- Hf3Fe2Cu (space group P4/mmm), (110) surface plane, t_film = 4.4 Å: PBEsol+DMFT coefficient of the T-linear term in the electronic heat capacity 16.992 mJ/(mol K²)